Simulation summary

At the SCAN+rVV10 level, Nb₂Ta₆Sc (P3̄m1, #164) shows a cell volume V of 162.0 Å³ and a number of atoms in the cell of 9.
According to r2SCAN, Zn₂PtSc (Pmmn, #59) has a unit cell volume of 124.6 Å³, a number of formula units Z of 2 and a volume per atom of 15.57 Å³.
At the PET-OMAD-S (machine-learned potential) level, Ga5As3Sb2 (R3m) shows a volume of the conventional unit cell (hexagonal axes) of 749.5 Å³, a number of atoms in the cell of 30 and a volume per atom of 24.98 Å³.
At the r2SCAN level, Cu₂BeSiTe₄ (I4̄2m, #121) shows a cell volume (16 atoms) of 401.7 Å³.